Calculated properties

rVV10 predicts that WVS3Se [P3m1] has a volume of 18.9 Å³ per atom.